compound & symmetry & method & remark & result \\
\hline
Pb3 S1 Se2 & C2/m, No. 12 & PBEsol & - & unit-cell volume 659.6 Å³; number of atoms in the cell 24 \\
Ag2 In3 Sn1 & Fmm2, No. 42 & HSE06 & - & cell volume (24 atoms) 550.3 Å³ \\
Mg5 Sb12 Sn6 Zn1 & I4̄, No. 82 & r2SCAN & - & unit cell volume 1642 Å³; number of formula units Z 2 \\
CuBi2MnO6 & C2/m & r2SCAN & not the ground state & conventional cell volume 242.4 Å³; number of formula units Z 2; volume per atom 12.12 Å³ \\
Fe3 Ge2 Tl1 & P6/mmm, No. 191 & PBEsol & not the ground state & unit cell volume (Z = 1) 89.85 Å³ \\
Al5 Bi3 Se3 & Pmm2, No. 25 & PET-MAD-S 1.6 (machine-learned potential) & - & unit cell volume (11 atoms) 331.8 Å³ \\
K2Hf(BO3)2 & R-3m & r2SCAN & - & cell volume (hexagonal axes, Z = 3) 420.1 Å³; volume per atom 12.73 Å³ \\
Sr4Mg4Ga3Sn & Pm & PBEsol & - & unit cell volume (12 atoms) 325.3 Å³ \\
In1 La8 & I4/mmm, No. 139 & r2SCAN & - & unit cell volume 642.6 Å³; number of atoms in the cell 18; volume per atom 35.70 Å³ \\
tetragonal Ru₂Ge₃ & - & r2SCAN & - & volume of the conventional unit cell (Z = 4) 305.2 Å³ \\
B2 ScIr & Pm-3m & PBEsol & - & unit-cell volume (2 atoms) 32.49 Å³ \\
Ca1 Ga2 Te4 & P4̄2m, No. 111 & r2SCAN & - & cell volume V 258.7 Å³; number of formula units Z 1; volume per atom 36.96 Å³ \\
S1 Se1 Zn2 & I4̄2d, No. 122 & HSE12s & - & unit-cell volume 344.1 Å³; number of formula units Z 4 \\
GeBiSbTe4 & I-4m2 & PET-OMAD-S (machine-learned potential) & - & conventional cell volume 438.5 Å³; number of formula units Z 2; volume per atom 31.32 Å³ \\
Au1 Pr1 Sb2 & P4/nmm, No. 129 & r2SCAN+rVV10 & - & unit cell volume (Z = 2) 203.4 Å³ \\
As1 Au3 K3 Sb1 & R3m, No. 160 & r2SCAN+rVV10 & - & unit cell volume (hexagonal axes, Z = 3) 676.1 Å³; volume per atom 28.17 Å³ \\
ordered In₀.₂₅Ga₀.₂₅Al₀.₅N & Pmm2, No. 25 & r2SCAN+SOC & - & unit cell volume 94.37 Å³; number of atoms in the cell 8; volume per atom 11.80 Å³ \\
Er3 Li4 Se8 Sm1 & R3̄m, No. 166 & r2SCAN & - & volume of the conventional unit cell (hexagonal axes) 1106 Å³; number of atoms in the cell 48 \\
La1 Mg3 & Fm3̄m, No. 225 & PBE & - & conventional cell volume 423.0 Å³; number of formula units Z 4; volume per atom 26.44 Å³ \\
Cs3 I9 Pb1 Sn2 & P3̄m1, No. 164 & r2SCAN & - & unit cell volume (Z = 1) 736.0 Å³; volume per atom 49.07 Å³ \\
Be(NH3)2Cl2 & P21/c & r2SCAN+rVV10 & - & conventional cell volume (44 atoms) 488.0 Å³ \\
Ba1 Cl4 Ga2 & P4/mmm, No. 123 & r2SCAN+D3 & - & unit cell volume (7 atoms) 224.4 Å³ \\
Bi1 Na1 & P4/mmm, No. 123 & SevenNet-l3i5 (machine-learned potential) & - & conventional cell volume (2 atoms) 58.13 Å³ \\
Ag4 Mn3 O6 Pd1 & C2/m, No. 12 & r2SCAN & - & unit cell volume 355.3 Å³; number of atoms in the cell 28; volume per atom 12.69 Å³ \\